DFT results

According to PBE+U, monoclinic Fe₉Ca₄O₁₇ in C2 has a net moment per formula unit of 14.01 μB.

At the r2SCAN+rVV10 level, Cs2PdI6 in Fm-3m shows a net moment per formula unit of 0.00 μB.

At the r2SCAN level, rhombohedral TiFeBa₂O₆ in R3̄m shows a net moment per formula unit of 0.00 μB.

At the r2SCAN level, tetragonal AlWTi₂ in I4/mmm shows a net moment per formula unit of 0.00 μB.

According to optB86b-vdW, orthorhombic CeTe₃ in Cmcm has a net moment per formula unit of 0.62 μB.

At the r2SCAN level, cubic SnCuEr in F4̄3m (remark: other calculations of this phase find no net moment) shows a net moment per formula unit of 2.94 μB.

At the r2SCAN level, monoclinic Ga₂MgC₂ in P2₁/m shows a net moment per formula unit of 0.00 μB.

At the r2SCAN level, tetragonal OsRePrSi₂ in I4̄m2 (remark: 4f moments left out; the magnetic order is undecided) shows a net moment per formula unit of 0.28 μB.

According to HSE06, monoclinic TiCa₂SiO₆ in P2₁/c has a net moment per formula unit of 0.00 μB.

According to r2SCAN+rVV10, cubic PbHgSr₂ in Fm3̄m has a net moment per formula unit of 0.00 μB.

At the PBE+U level, trigonal Mn₂K₂Si₂O₇ in P3̄1m shows a net moment per formula unit of 0.00 μB.

According to r2SCAN, orthorhombic V₄KO₁₀ in Cmcm (remark: in its own antiferromagnetic order) has a net moment per formula unit of 0.00 μB.

According to r2SCAN, orthorhombic VMgCa₂O₄ in Cmmm (remark: not the ground state) has a net moment per formula unit of 3.00 μB.

According to r2SCAN, hexagonal ZnBe₅Zr₃ in P6̄2m has a net moment per formula unit of 0.00 μB.

At the r2SCAN+U level, monoclinic SrFe₃O₁₃P₃ in P2₁/m shows a net moment per formula unit of 5.0 μB.

At the r2SCAN+U level, monoclinic TiIn₂CuO₆ in P2₁/c shows a net moment per formula unit of 0.00 μB.

At the r2SCAN level, VOF in P21/c (remark: the magnetic order is undecided) shows a net moment per formula unit of 2.00 μB.

At the PBE level, monoclinic Ge₅B₂O₁₃ in C2 shows a net moment per formula unit of 0.00 μB.

According to PBEsol, orthorhombic Sn₂Cu₂La₃ in Immm has a net moment per formula unit of 0.53 μB.

According to r2SCAN, K3Ta3O6(BO3)2 in P-62m has a net moment per formula unit of 0.00 μB.

According to r2SCAN+rVV10, orthorhombic In₂Pt₃Sb in Cmcm has a net moment per formula unit of 0.00 μB.

At the OFR2 level, CrRh2Ni9 in P4/mmm (remark: another spin order may be lower) shows a net moment per formula unit of 8.04 μB.

At the r2SCAN+rVV10 level, tetragonal Nb₂K₂O₅S in P4mm shows a net moment per formula unit of 0.00 μB.

According to r2SCAN, monoclinic Be₄ZnO₅ in P2₁ has a net moment per formula unit of 0.00 μB.

According to PBEsol, orthorhombic NiPt₂Rh₃Fe₂ in Pmm2 (remark: another spin order may be lower) has a net moment per formula unit of 5.78 μB.

According to HISS, orthorhombic NiCoRuFe in Fmmm (remark: another spin order may be lower) has a net moment per formula unit of 7.56 μB.

At the r2SCAN level, orthorhombic CsPH₂ in Cmcm shows a net moment per formula unit of 0.00 μB.

According to HSE06, tetragonal NiPt₂Mo in P4/mmm (remark: another spin order may be lower) has a net moment per formula unit of 2.13 μB.

At the r2SCAN level, orthorhombic MgCaB₄ in Cmmm shows a net moment per formula unit of 0.00 μB.

According to PBEsol, NaLi2MoF6 in R-3 (remark: another spin order may be lower) has a net moment per formula unit of 3.0 μB.

At the r2SCAN level, cubic CoV₃Ti₄ in Im3̄m shows a net moment per formula unit of 0.00 μB.

At the r2SCAN level, trigonal Bi₂SnIn₃Cu₃ in P3m1 shows a net moment per formula unit of 0.00 μB.